Rh3Co4Ni [Pmm2, #25] / SevenNet-0 (machine-learned potential) / Hill shear modulus: 59.45 GPa / Young's modulus (Voigt–Reuss–Hill average): 162.4 GPa / Poisson's ratio (Voigt–Reuss–Hill average): 0.366 / vL (polycrystal): 5.245 km/s / polycrystalline transverse sound velocity: 2.410 km/s / Debye temperature (elastic): 350.9 K
C2O2Cl2 [Pbca, #61] / r2SCAN+rVV10 / CBM effective mass: 4.40 m_0
Ti2VIr2CuAl2 [P-4m2, #115] / r2SCAN meta-GGA / EFG tensor eigenvalue Vzz for Ti: 0.13 ×10²¹ V/m² / EFG asymmetry (Ti): 0.44 / absolute value of the nuclear quadrupole coupling constant of titanium: 0.765 MHz / frequency of the uppermost Ti NQR line: 0.161 MHz / EFG tensor eigenvalue Vzz for V: -0.12 ×10²¹ V/m² / EFG asymmetry (V): 0.00
LiLuPdSi [F-43m, #216] / HSE06 hybrid DFT / calculated min. direct gap: 1.20 eV / calculated band gap including spin-orbit coupling: 0.67 eV
PbCdUO6 [Cmmm, #65] / r2SCAN meta-GGA / density ρ: 8.41 g/cm3 / energy relative to the most stable decomposition products: 34 meV per atom / cohesive energy Ec: 4.99 eV per atom
CaBe2Ge2-type ThCo2P2 / r2SCAN meta-GGA / volume dependence of the magnetic moment, ∂ln m/∂ln V: 1.79 / inverse volume compressibility: 180 GPa
TiAgCu4 [F-43m] / r2SCAN-L / density of states within about 0.2 eV of the Fermi energy: 0.687 states/eV per atom
Ba3YAs3 [P21/c, #14] / r2SCAN+rVV10 / energy above hull (E_hull): 74 meV per atom / cohesive energy Ec: 4.30 eV per atom / density ρ: 4.66 g/cm3